First-principles data

With PBEsol, we obtain for Ge1 Ir1 Pd1 [P4/nmm, #129] a unit-cell volume of 92.43 Å³, a number of atoms in the cell of 6 and a volume per atom of 15.41 Å³.
With PBE, we obtain for Ag1 Pd1 Sn8 [C222, #21] a unit-cell volume of 525.1 Å³, a number of formula units Z of 2 and a volume per atom of 26.25 Å³.
With PBEsol, we obtain for Pb4 S4 Sn1 Te1 [I4mm, #107] a unit cell volume of 551.1 Å³ and a number of atoms in the cell of 20.
Calculations on In2 La1 N5 Sc2 [R3m, #160] with PET-OMAD-S+D3(BJ) (machine-learned potential) yield a cell volume (hexagonal axes) of 378.4 Å³, a number of formula units Z of 3 and a volume per atom of 12.61 Å³.
Calculations on Ga2 La1 Pd1 Zn1 [F222, #22] with BEEF-vdW yield a cell volume (20 atoms) of 407.5 Å³.
With optB88-vdW, we obtain for Ca1 Cd2 [P6/mmm, #191] a unit cell volume of 79.29 Å³ and a number of formula units Z of 1.
Calculations on Au1 H3 Na1 Rb1 [P6₃/mmc, #194] with r2SCAN yield a cell volume (12 atoms) of 217.1 Å³.
With r2SCAN, we obtain for C3 Ti5 V1 [C2/m, #12] a unit cell volume of 458.6 Å³, a number of formula units Z of 4 and a volume per atom of 12.74 Å³.